Within PBEsol, W3OsS4 (P-1) (remark: without LO-TO splitting) is found to have a maximum zone-center phonon frequency (no LO-TO splitting) of 485 1/cm.